{"compound": "In2CuNi2", "space_group": "P-3m1", "method": "DFT (PBEsol)", "unit cell volume [Å³]": 77.53, "number of formula units Z": 1}
{"compound": "1T-TaS2", "space_group": "P-3m1", "method": "r²SCAN+D4", "unit cell volume [Å³]": 59.28, "number of formula units Z": 1}
{"compound": "In2Se3S2", "space_group": "Cm", "method": "DFT (r2SCAN)", "unit cell volume [Å³]": 371.0, "number of formula units Z": 2}
{"compound": "VHf2N3", "space_group": "P21/m", "method": "DFT (PBEsol)", "unit cell volume [Å³]": 126.0, "number of formula units Z": 2}
{"compound": "Co3ZnGe2", "space_group": "P6/mmm", "method": "DFT (r2SCAN)", "unit cell volume (Z = 1) [Å³]": 82.02}
{"compound": "Mg4Hg6Te5S3Se2", "space_group": "C2", "method": "DFT (r2SCAN)", "unit cell volume [Å³]": 1205, "number of formula units Z": 2, "volume per atom [Å³]": 30.12}
{"compound": "Bi2PbAgRb4", "space_group": "Pma2", "method": "r²SCAN+rVV10", "unit cell volume (16 atoms) [Å³]": 654.1}
{"compound": "ordered Hg0.5Zn0.5Se0.5Te0.5", "space_group": "Pmm2", "method": "Stillinger-Weber (force field)", "unit cell volume (4 atoms) [Å³]": 112.0, "volume per atom [Å³]": 28.01}
{"compound": "RbCsS", "space_group": "F-43m", "method": "PET-MAD-S 1.6 (machine-learned potential)", "unit cell volume [Å³]": 507.4, "number of formula units Z": 4}
{"compound": "CSi11", "space_group": "P3m1", "method": "r²SCAN+SOC", "unit cell volume (12 atoms) [Å³]": 222.7, "volume per atom [Å³]": 18.56}
{"compound": "ZrPt2Ni", "space_group": "P4/mmm", "method": "AM05", "unit cell volume [Å³]": 59.47, "number of atoms in the cell": 4}
{"compound": "CuSr2N2O8", "space_group": "C2/m", "method": "MACE-MPA-0 (machine-learned potential)", "unit cell volume (26 atoms) [Å³]": 359.8}
{"compound": "AlTa2", "space_group": "I4/mmm", "method": "hybrid DFT (HSE06)", "unit cell volume (Z = 2) [Å³]": 104.1, "volume per atom [Å³]": 17.35}
{"compound": "NbMo", "space_group": "Pm-3m", "method": "DFT (r2SCAN)", "unit cell volume (2 atoms) [Å³]": 33.36}
{"compound": "TaLaRa2O6", "space_group": "I4/m", "method": "hybrid DFT (HSE06)", "unit cell volume [Å³]": 332.6, "number of atoms in the cell": 20}
{"compound": "Au3Tl4Te4", "space_group": "C2/m", "method": "r²SCAN+rVV10", "unit cell volume [Å³]": 661.3, "number of formula units Z": 2, "volume per atom [Å³]": 30.06}
{"compound": "Bi2Cd2O7", "space_group": "C2/m", "method": "DFT (r2SCAN)", "unit cell volume (22 atoms) [Å³]": 364.2}
{"compound": "PbRuSr2O6", "space_group": "I4/m", "method": "MACE-MPA-0 (machine-learned potential)", "unit cell volume [Å³]": 289.9, "number of formula units Z": 2, "volume per atom [Å³]": 14.49}
{"compound": "YTe2", "space_group": "P4/nmm", "method": "r²SCAN+rVV10", "unit cell volume (6 atoms) [Å³]": 173.5}
{"compound": "BiAgPd3Ni3", "space_group": "Amm2", "method": "hybrid DFT (HSE06)", "remark": "doubtful", "unit cell volume [Å³]": 247.5, "number of formula units Z": 2, "volume per atom [Å³]": 15.47}
{"compound": "Sr2TeO5", "space_group": "P212121", "method": "DFT (r2SCAN)", "unit cell volume (32 atoms) [Å³]": 448.3}
{"compound": "BeTiB", "space_group": "P-6m2", "method": "r²SCAN+rVV10", "unit cell volume [Å³]": 29.01, "number of atoms in the cell": 3}
{"compound": "BiRuNb", "space_group": "P4mm", "method": "r²SCAN+rVV10", "unit cell volume [Å³]": 122.6, "number of atoms in the cell": 6}
{"compound": "NbRbCl6", "space_group": "R-3", "method": "DFT-LDA", "unit cell volume (hexagonal axes, Z = 3) [Å³]": 590.2, "volume per atom [Å³]": 24.59}